At the r²SCAN+U+rVV10 level, CsYCrCl6 [C2] shows a net magnetic moment of 4.00 μB per formula unit. According to r²SCAN+rVV10, TlSCN [Pbcm, no. 57] has a total spin moment of 0.00 μB per formula unit. According to r2SCAN, barium aluminum germanide (BaAl2Ge) [Cmcm, no. 63] has a net magnetic moment of 0.00 μB per formula unit. According to r2SCAN, InNb3N4 [Pm-3m] has a magnetic moment of 0.00 μB/formula unit. According to LDA, manganese tin nitride (Mn3SnN) [Cmcm, no. 63] (remark: other calculations of this phase find no net moment) has a total spin moment per formula unit of 5.20 μB. According to r²SCAN+rVV10, Ge2WN4 [P6_3/mmc, no. 194] has a magnetic moment per formula unit of 0.00 μB. According to r2SCAN, Ho14Si3As13 [P-3m1, no. 164] (remark: 4f moments left out) has a magnetic moment per formula unit of 0.00 μB. According to r2SCAN, Tl2Bi3Te5 [R-3m] has a total spin moment per formula unit of 0.00 μB. According to r2SCAN, Nb4O9(O2) [P1, no. 1] has a magnetic moment of 0.00 μB/formula unit. According to r²SCAN+D3(BJ), vanadium tungsten molybdenum sulfide (V2WMoS8) [Imm2, no. 44] (remark: another spin order may be lower) has a total magnetic moment per formula unit of 1.91 μB. According to PBEsol, La2InGe2 [P4/mbm] has a net moment per formula unit of 0.00 μB. At the PBEsol level, Co3Pt intermetallic [I4/mmm, no. 139] shows a total spin moment of 5.43 μB per formula unit. At the revTPSS level, lanthanum rhodium iron phosphide (La2Rh4FeP3) [P-4m2, no. 115] (remark: another spin order may be lower) shows a net moment per formula unit of 2.97 μB. At the r2SCAN level, BeSiAsP [Cc, no. 9] shows a magnetic moment of 0.00 μB/formula unit. According to HSE06, lead ruthenium zirconium oxide (PbRu2ZrO6) [P4/mmm, no. 123] (remark: another spin order may be lower) has a total spin moment per formula unit of 2.0 μB. At the r²SCAN+rVV10 level, CrSCl [Pmmn, no. 59] (remark: the magnetic order is undecided) shows a total magnetization of 3.0 μB per formula unit.